Simulation summary

crystal, space group, case, functional, result
BaMnCrF7, Imma, -, PBE, mean atomic volume 17.4 Å3/atom
In6Se5S, Cm, "atomically thin sheet, 1L", MACE-MPA-0+D3(BJ) (machine-learned potential), cleavage energy Ecl 0.29 J/m2
Li3WO3N, P63mc, -, HSE06, calculated Eg^dir 5.95 eV; calculated band gap with SOC 5.66 eV
Mg2Al2SbSe5, P-3m1, -, r²SCAN+rVV10, first-stage gravimetric selenium release capacity 19.1 %